Within DFT (PBEsol), La6N2Se3S [C2] is found to have a compression modulus of 90 GPa.